- Y₄Ir₇Pb₆ (Im-3m, #229): vdW-DF3-opt1 enthalpy of formation -0.4 eV per atom